Calculated properties

r²SCAN run on Ba2Ag8Se7 (Pmn21) finished: avg. Bader vol. (Ag) = 20.5 Å^3, avg. Bader vol. (Ba) = 27.0 Å^3, avg. Bader vol. (Se) = 28.9 Å^3
r²SCAN run on Mg14CrZn (Amm2) finished: avg. Bader vol. (Mg) = 13.1 Å^3, avg. Bader vol. (Cr) = 51.3 Å^3, avg. Bader vol. (Zn) = 37.3 Å^3
r²SCAN run on YbZrSi2O7 (C2) finished: avg. Bader vol. (Yb) = 14.8 Å^3, avg. Bader vol. (Zr) = 10.7 Å^3, avg. Bader vol. (Si) = 2.8 Å^3, avg. Bader vol. (O) = 15.2 Å^3
r²SCAN run on MgCr4S8 (R-3m) finished: avg. Bader vol. (Mg) = 5.4 Å^3, avg. Bader vol. (Cr) = 9.4 Å^3, avg. Bader vol. (S) = 24.3 Å^3
r²SCAN run on Ca3RhAs2 (Pnma) finished: avg. Bader vol. (Ca) = 14.9 Å^3, avg. Bader vol. (Rh) = 25.8 Å^3, avg. Bader vol. (As) = 36.2 Å^3
r²SCAN run on La2Ni4ZnSi3 (P-4m2) finished: avg. Bader vol. (La) = 20.0 Å^3, avg. Bader vol. (Ni) = 14.9 Å^3, avg. Bader vol. (Zn) = 13.7 Å^3, avg. Bader vol. (Si) = 16.6 Å^3